TiAuAl in P-6m2, No. 187 was studied in EAM (force field) (remark: doubtful: it relaxed to a cell whose proportions differ from the given one's by over 8%), where its cell volume (Z = 1) equals 53.96 Å³. AgAl in R-3m, No. 166 was studied in PET-MAD-S 1.6 (machine-learned potential), where its unit cell volume (hexagonal axes) equals 98.92 Å³ and its number of formula units Z equals 3. Within PBE+D3, Be in P6_3/mmc, No. 194 is found to have a unit cell volume (2 atoms) of 14.86 Å³. InSbTe3 in Cmc2_1, No. 36 was studied in r2SCAN+D3(BJ), where its volume of the conventional unit cell equals 651.4 Å³ and its number of formula units Z equals 4. Within DFT-r2SCAN, WIr2In in P4/mmm, No. 123 is found to have a unit cell volume (4 atoms) of 63.22 Å³ and a volume per atom of 15.81 Å³. Mn3Fe4F18 in I-43m, No. 217 was studied in r2SCAN+U+rVV10, where its unit cell volume (Z = 2) equals 548.0 Å³. La5SbBi4 in I4/m, No. 87 was studied in PET-MAD-S 1.6 (machine-learned potential), where its volume of the unit cell (Z = 2) equals 730.2 Å³ and its volume per atom equals 36.51 Å³. RbK2CaI5 in Immm, No. 71 was studied in r2SCAN+rVV10, where its unit-cell volume equals 836.8 Å³ and its number of formula units Z equals 2.